Simulation summary

DFT (r2SCAN) run on IrLa₆NRh₂ [R3] finished: energy of formation = -0.8 eV per atom
DFT (r2SCAN) run on PdSnZr [F4̄3m] finished: energy of formation = -0.9 eV per atom